Simulation summary

| Crystal | Symmetry | Theory | Result |
|---|---|---|---|
| InGaPAs | Pm | PBEsol | volume of the conventional unit cell 191.2 Å³; number of atoms in the cell 8 |
| BaHgF2Cl2 | R-3m | PBE+D4 | volume of the conventional unit cell (hexagonal axes, Z = 3) 470.5 Å³; volume per atom 26.14 Å³ |